Formula & Symmetry & Case & Functional & Average strain perpendicular to the loading direction [%] \\
\hline
Sr$_2$MgH$_6$ & P-3m1 & ε_[11-20] = +2%, uniaxial & DFT-HSE06 & -0.334 \\
Au$_4$Ag$_2$ZnCd & I4/mmm & ε_[110] = +2%, uniaxial & DFT-r2SCAN & -0.903 \\